Simulation summary

LAK predicts that Mo2HfC3 (P-3m1, #164) has an atomic volume of 11.2 A^3/atom.
r²SCAN+U+rVV10 shifted to the HSE06 gap predicts that MnSb2H4F16 (P-1, #2) has a long-wavelength index of refraction of 1.44, a clamped-ion dielectric permittivity ε(∞) of 2.08, a n(589 nm) of 1.45, a long-wavelength birefringence of 0.031, a 589 nm birefringence of 0.032 and a Vd of 74.
PET-OMat-S+D3(BJ) (machine-learned potential) gives Mg2HgZn5Te8 (P3m1) a lowest zone-center optical phonon frequency (negative if imaginary) of 13.96 cm^-1.
r2SCAN predicts that GaZn2Rh (P21/m, #11) (under biaxial strain of -1% in the (001) plane) has an atomic volume of 13.9 A^3/atom.
r2SCAN predicts that the point defect V_Ta^× in TaYN2 (Pnma, #62) (Ta-rich chemical potentials) has a defect formation enthalpy ΔHf of 3.11 eV.
r2SCAN gives C7H8N2OS (P21/c, #14) a r2SCAN band gap before spin-orbit correction of 3.65 eV.
r2SCAN predicts that Au2NiLa (Cmcm, #63) has a free-carrier plasma energy without interband screening of 3.82 eV, a minimum principal-axis bare plasma energy ħω_p,min of 2.77 eV, a position of the lowest plasmon resonance of 10.41 eV, a −ε′/ε″ (633 nm) of 0.02, a total solar absorptance of an opaque surface of 43 % and a visible transmittance T_vis at a film thickness of 10 nm of 28 %.
r²SCAN+rVV10 gives YbEu2N2 (P-3m1, #164) a m(Eu) of 6.54 μ_B.
r2SCAN predicts that Fe5Rh2Pd2 (C2/m) has a magnetic moment of 1.97 Bohr magnetons per atom.
HSE06 predicts that AlCo2Fe2 (R-3m, #166) has a DOS near EF (about ±0.2 eV) of 0.290 states/eV per atom, a spin polarisation of the electronic states near the Fermi level of -14.09 %, a polycrystalline shear modulus in the Voigt-Reuss-Hill approximation of 104.4 GPa, a Young's modulus (Voigt–Reuss–Hill average) of 253.2 GPa, an elastic stiffness constant C11 of 313.1 GPa and an elastic stiffness constant C12 of 81.89 GPa.
r2SCAN gives HfMg14Ca (P4/mmm, #123) an imaginary part of the interband dielectric function at 3 eV of 6.3 and an imaginary part of the interband dielectric function at 5 eV of 1.4.
PBEsol predicts that TaMo2 (P4/mmm) has a lowest zone-center optical phonon frequency (negative if imaginary) of 81.75 cm^-1, a phonon-induced electrical resistivity parallel to the basal plane at 300 K of 4.407 μΩ cm, a phonon contribution to the c-axis resistivity at 300 K of 5.081 μΩ cm, a λep of 0.250 and an electron mean free path (EMFP) at 300 K of 18.53 nm.
HSE06 gives a N_O-Sn_Ga pair in β-gallium(III) oxide (C2/m, #12) a binding energy for (N_O-Sn_Ga)^•• formed from N_O^• + Sn_Ga^• (positive = bound) of -0.48 eV, a binding energy for (N_O-Sn_Ga)^• formed from N_O^× + Sn_Ga^• (positive = bound) of -0.02 eV and a binding energy for (N_O-Sn_Ga)^× formed from N_O′ + Sn_Ga^• (positive = bound) of 0.75 eV.
r²SCAN+rVV10 gives GaMnBa2S5 (Cmc21, #36) a magnetic moment of 0.00 Bohr magnetons per atom.
DD-r²SCANH predicts that FrAsTeO6 (P312, #149) has a computed largest energy gap near the Fermi level of 6.404 eV and a computed ε(lowest unoccupied) − ε(highest occupied) of 6.404 eV.
r2SCAN predicts that SnIn2Pt3Y3 (Amm2, #38) has an atomic volume of 21.6 A^3/atom.